Computed values

[r2SCAN with HSE06 band edges] BiSnSbO6 (P312), Sn_Bi (remark: further charges may be stable): (−/+) charge transition level above the VBM = 2.04 eV, (−/+) charge transition level below the CBM = 1.41 eV
[r²SCAN] Zr3ZnN (Cmcm): density ρ = 6.86 g cm⁻³, energy above the convex hull of competing phases = -55 meV per atom, cohesion energy = 5.67 eV atom⁻¹, electronic DOS g(EF) = 0.68 per eV per atom
[r²SCAN] Sr4Rh3Zn (Pmm2): ωp = 2.40 eV, root-mean-square Fermi velocity = 3.57 ×10⁵ m/s, product of resistivity and mean free path = 32.2 ×10⁻¹⁶ Ω m², lowest plasma frequency ωp = 1.27 eV, ωp,max = 3.25 eV, ρλ product along the best axis = 18.9 ×10⁻¹⁶ Ω m²
[DD-RSH-CAM] MgSnN2 (I-42d), V_N: (2+/3+) charge transition level above the VBM = 0.40 eV, (2+/3+) charge transition level below the CBM = 2.17 eV, (+/2+) charge transition level above the VBM = 0.53 eV, (+/2+) charge transition level below the CBM = 2.04 eV, (0/+) charge transition level above the VBM = 2.55 eV, (0/+) charge transition level below the CBM = 0.03 eV